## ZnAl₂SiP₄ (space group I4̄2m, tetragonal)
MACE-MPA-0+D3(BJ) (machine-learned potential) results
volume per atom: 19.7 Å^3/atom

## Mn₅O₈ (space group C2/m, monoclinic)
DFT-HSE06 results
magnetic moment: 0.00 μB/atom

## bromine(III) fluoride (BrF₃) (space group Cmc2₁, orthorhombic)
r2SCAN+rVV10 shifted to the HSE06 gap results
zero-frequency electronic refractive index: 1.75
ion-clamped dielectric constant: 3.07
optical constant n at 589 nm: 1.79
zero-frequency electronic birefringence Δn(0): 0.508
birefringence at 589 nm: 0.547
Abbe's number: 31

## Ta-Nb-Si-Zr-O glass (cation ratio Ta:Nb:Si:Zr = 66:20:7:7)
r2SCAN with HSE06's shift results
remark: a learned potential made the glass
computed Tauc gap: 4.362 eV
index of refraction (n) for 633 nm light: 2.046

## AgAuF6 (space group R-3)
r2SCAN shifted to the HSE06 gap results
computed E_onset − Eg: 0.35 eV
direct absorption edge (α = 10 μm⁻¹): 1.73 eV
coefficient of direct absorption for 589 nm light: 71 per μm
theoretical maximum power conversion efficiency of a 0.5 μm thick solar cell from direct absorption: 21.2 %

## CsCuZrTeS₂ (space group Cmcm, orthorhombic)
r2SCAN+rVV10 results
electric field gradient Vzz at Cs: -8.72 ×10²¹ V/m²
quadrupole asymmetry parameter for cesium: 0.45
magnitude of e²qQ/h at the Cs site: 0.723 MHz
highest NQR transition frequency for Cs: 0.152 MHz
electric field gradient Vzz at Cu: 1.49 ×10²¹ V/m²
quadrupole asymmetry parameter for copper: 0.03

## CoNi₈ (space group I4/mmm, tetragonal)
DFT-r2SCAN results
Co c-axis RMS displacement at 298 K: 0.062 Å
root-mean-square displacement of cobalt perpendicular to the c axis at 298 K: 0.064 Å
Ni c-axis RMS displacement at 298 K: 0.063 Å
root-mean-square displacement of nickel perpendicular to the c axis at 298 K: 0.063 Å

## CuAsO4 (space group Cmcm)
DFT-r2SCAN results
magnetic moment: 0.00 μB/atom